First-principles data

the (110) Ag₂PdO₂ surface [C2/m] (5.6 Å thick layer) was studied in r2SCAN+rVV10, where its surface IP equals 5.54 eV.

Within r2SCAN meta-GGA, CaGeSe₂ [P4/mmm] is found to have a calcium electric field gradient (V_zz) of 0.20 ×10²¹ V/m², a Ca quadrupolar asymmetry parameter η_Q of 0.00, an absolute value of the nuclear quadrupole coupling constant of calcium of 0.200 MHz, a highest ν_NQR(Ca) of 0.043 MHz, a germanium electric field gradient (V_zz) of 0.55 ×10²¹ V/m² and a Ge quadrupolar asymmetry parameter η_Q of 0.00.

CrPTeS3 [C2/m] was studied in r2SCAN+rVV10, where its Cr-projected ⟨ω_ph⟩ equals 224 cm⁻¹, its P-projected ⟨ω_ph⟩ equals 378 cm⁻¹, its Te-projected ⟨ω_ph⟩ equals 113 cm⁻¹ and its S-projected ⟨ω_ph⟩ equals 249 cm⁻¹.

Zr5CuBi3 [P63/mcm] was studied in r2SCAN meta-GGA, where its Drude plasma frequency equals 2.8 eV, its Fermi velocity v_F (rms) equals 0.38 ×10⁶ m/s, its spin-summed Fermi-level DOS equals 0.46 per eV per atom, its electron–phonon coupling constant λ equals 0.32, its transport EPC parameter equals 0.37 and its median phonon energy weighted by α_tr²F(ω)/ω equals 13 meV.

Ge₄TeSe₃ [R3m] was studied in r2SCAN+rVV10, where its a-axis thermal pressure coefficient at 300 K equals 2.1 MPa/K, its b-axis thermal pressure coefficient at 300 K equals 2.1 MPa/K and its ∂P_c/∂T at constant strain at 300 K equals 0.91 MPa/K.

Cr₂Ti₃Sn(PO₄)₆ [P1] was studied in r2SCAN+U, where its magnetization M equals 0.00 μ_B/atom.

Within r2SCAN+rVV10 shifted to the HSE06 gap, BaAcAlS₄ [P2₁/m] is found to have a n_∞ of 2.23, an electronic dielectric constant of 4.95, a real part of the complex refractive index at 589 nm of 2.31, an optical anisotropy Δn in the long-wavelength limit of 0.052, a birefringence (λ = 589 nm) of 0.053 and a ν_d of 20.

Within r2SCAN+rVV10, TiSi₂(001) (Cmcm) deposited on tetragonal ScVO₄(101) (remark: this method failed a lab check: work of separation) is found to have a work per unit area to separate the interface into two free surfaces of 0.98 J m⁻².